## potassium rhodium fluoride KRhF6 [R-3]
r2SCAN results
C11: 38.3 GPa
C12: 14.2 GPa
C13: 9.1 GPa
C33: 41.6 GPa
C44: 8.1 GPa
C14: 1.2 GPa

## GdMn12 [Imm2]
r2SCAN results
C44: 63.7 GPa
C55: 65.7 GPa
C66: 41.6 GPa

## O9 Rh1 Se3 [Cc]
r2SCAN results
C44: 31.1 GPa
C55: 40.9 GPa
C66: 29.4 GPa
C15: -4.8 GPa
C25: 7.1 GPa
C35: 13.5 GPa

## titanium nitride Ti5N2 [C2/c]
r2SCAN results
C11: 331 GPa
C12: 113 GPa
C13: 94.8 GPa
C22: 284 GPa
C23: 165 GPa
C33: 292 GPa

## I2 O6 Pb3 Se2 [C2/c]
r2SCAN results
C44: 12.6 GPa
C55: 12.9 GPa
C66: 21.7 GPa
C15: -1.0 GPa
C25: 0.8 GPa
C35: 8.4 GPa

## ordered FeTe0.75Se0.25 [P1]
r²SCAN+rVV10 results
C24: -0.9 GPa
C25: -0.1 GPa
C26: -0.7 GPa
C34: -0.1 GPa
C35: -1.3 GPa
C36: -0.1 GPa

## silver gold antimonide Ag2Au3Sb [Cmmm]
r2SCAN results
C44: 11.9 GPa
C55: 33.4 GPa
C66: 6.9 GPa

## lanthanum rhodium silicide La2RhSi3 [P6/mmm]
r2SCAN results
C11: 211 GPa
C12: 72.4 GPa
C13: 50.4 GPa
C33: 149 GPa
C44: 50.9 GPa

## hafnium tantalum silicide Hf5TaSi4 [P4/m]
r2SCAN results
C16: -2.0 GPa

## barium yttrium telluride Ba2YTe3 [C2/m]
r²SCAN+rVV10 results
C11: 71.9 GPa
C12: 21.2 GPa
C13: 32.4 GPa
C22: 72.9 GPa
C23: 32.6 GPa
C33: 62.8 GPa

## strontium lanthanum nitride Sr3La2N4 [C2/m]
r2SCAN results
C44: 32.5 GPa
C55: 26.1 GPa
C66: 26.6 GPa
C15: 5.2 GPa
C25: 15.0 GPa
C35: 22.4 GPa

## C8H4Cu3N7 [C2/c]
r²SCAN+rVV10 results
C46: 6.3 GPa